Computed values

At the PBE level, Pb2SSe (R-3m) shows a cell volume V (hexagonal axes) of 348.8 Å³ and a number of formula units Z of 3.
At the HSE06 level, BaLa$_{3}$MgAlO$_{8}$ (Amm2) shows a volume of the unit cell of 378.3 Å³ and a number of atoms in the cell of 28.
According to r²SCAN, CaYAu$_{2}$ (Fm$\bar{3}$m) has a conventional cell volume (16 atoms) of 367.5 Å³.
At the r²SCAN level, CdIn$_{2}$SeS$_{3}$ (P1) shows a unit cell volume (7 atoms) of 188.9 Å³.
According to GFN1-xTB (tight binding), Pt$_{7}$Sb (Fm$\bar{3}$m) has a unit-cell volume (Z = 4) of 506.7 Å³.
At the r2SCAN+rVV10 level, Zn$_{3}$BeTe$_{4}$ (P$\bar{4}$3m) shows a volume of the unit cell (Z = 1) of 213.0 Å³.
According to PBEsol, europium triiodide (EuI$_{3}$) (P6$_{3}$/m) has a volume of the conventional unit cell of 296.9 Å³, a number of atoms in the cell of 8 and a volume per atom of 37.12 Å³.
At the HISS level, TiCr2 (Fd-3m) shows a volume of the unit cell of 307.3 Å³, a number of formula units Z of 8 and a volume per atom of 12.80 Å³.
According to r²SCAN, Cu2O(SO4) (C2/m) has a cell volume (Z = 4) of 381.1 Å³.
At the PBE level, CoAgAlAs (Pm) shows a unit cell volume of 125.0 Å³, a number of atoms in the cell of 8 and a volume per atom of 15.63 Å³.
According to PET-OMAD-S (machine-learned potential), CaZnO$_{2}$ (P$\bar{4}$m2) has a unit-cell volume of 51.70 Å³ and a number of formula units Z of 1.
At the rev-vdW-DF2 level, Li$_{2}$PdSb (F$\bar{4}$3m) shows a unit-cell volume of 265.7 Å³ and a number of formula units Z of 4.
According to optB88-vdW, TaNb$_{4}$C$_{5}$ (C2/m) has a cell volume V of 227.1 Å³ and a number of formula units Z of 2.
According to PET-MAD-S 1.6 (machine-learned potential), AlBSb$_{2}$ (P$\bar{4}$m2) has a conventional cell volume (4 atoms) of 94.08 Å³ and a volume per atom of 23.52 Å³.
According to r²SCAN, SnO2 (P6422) has a cell volume V of 205.6 Å³ and a number of formula units Z of 3.
According to r²SCAN, TaNbO$_{5}$ (C2/m) has a volume of the conventional unit cell (Z = 4) of 387.6 Å³ and a volume per atom of 13.84 Å³.
At the LDA level, Hg (P63/mmc) shows a cell volume (2 atoms) of 45.08 Å³.
At the PBE+U level, Cr2TeO6 (P42/mnm) shows a conventional cell volume (18 atoms) of 196.9 Å³.
According to MACE-MPA-0 (machine-learned potential), Pb$_{3}$Cd$_{2}$S$_{5}$ (I4/mmm) has a cell volume (20 atoms) of 497.3 Å³.
According to r²SCAN, RbSrCuC$_{4}$ (R3m) has a volume of the unit cell (hexagonal axes, Z = 3) of 576.7 Å³ and a volume per atom of 27.46 Å³.
At the r²SCAN level, BiAsSe (Pnma) shows a unit-cell volume of 329.8 Å³ and a number of atoms in the cell of 12.
At the r²SCAN level, Nb$_{2}$CSb (R$\bar{3}$m) shows a unit cell volume (hexagonal axes) of 194.6 Å³ and a number of atoms in the cell of 12.
At the PBEsol level, PbCaTi$_{2}$O$_{6}$ (I$\bar{4}$2m) shows a unit-cell volume (20 atoms) of 231.3 Å³.
According to r²SCAN, B2 ScAl has a unit cell volume (Z = 1) of 38.26 Å³.